Calculated properties

r²SCAN+D4 predicts that orthorhombic NbVO5 [Pmn2_1, orthorhombic] has a lowest optic-mode frequency ω_opt,min of 38 cm-1, a highest zone-centre phonon wavenumber with the longitudinal-optical (LO) correction of 1062 cm-1, a total hyperbolic bandwidth of 745 cm-1 and a lowest polar transverse optical phonon frequency ωTO of 78 cm-1. r²SCAN+rVV10 gives rhombohedral WMoO6 [R3, rhombohedral] a lowest optic-mode frequency ω_opt,min of 93 cm-1 and a highest zone-centre phonon wavenumber with the longitudinal-optical (LO) correction of 1039 cm-1. r²SCAN+rVV10 predicts that monoclinic niobium dioxide chloride (NbO2Cl) [P2_1/m, monoclinic] has a lowest optic-mode frequency ω_opt,min of 63 cm-1, a highest zone-centre phonon wavenumber with the longitudinal-optical (LO) correction of 943 cm-1, a total hyperbolic bandwidth of 605 cm-1 and a lowest polar transverse optical phonon frequency ωTO of 131 cm-1. r²SCAN+rVV10 predicts that PdSnS [Pca21] has a lowest optic-mode frequency ω_opt,min of 86 cm-1 and a highest zone-centre phonon wavenumber with the longitudinal-optical (LO) correction of 322 cm-1. r²SCAN+rVV10 gives cubic calcium chloride (CaCl2) [Pa-3, cubic] a lowest optic-mode frequency ω_opt,min of -8 cm-1. DFT-r2SCAN gives KHgF3 [Pm-3m] a lowest optic-mode frequency ω_opt,min of -72 cm-1. r²SCAN+rVV10 gives orthorhombic lithium thiocyanate (LiSCN) [Pmmn, orthorhombic] a lowest optic-mode frequency ω_opt,min of 74 cm-1, a highest zone-centre phonon wavenumber with the longitudinal-optical (LO) correction of 2151 cm-1, a total hyperbolic bandwidth of 254 cm-1 and a lowest polar transverse optical phonon frequency ωTO of 143 cm-1. r²SCAN+D4 predicts that monoclinic lithium tetrachloroiodate (LiICl4) [C2/c, monoclinic] has a lowest optic-mode frequency ω_opt,min of -71 cm-1 and a highest zone-centre phonon wavenumber with the longitudinal-optical (LO) correction of 388 cm-1.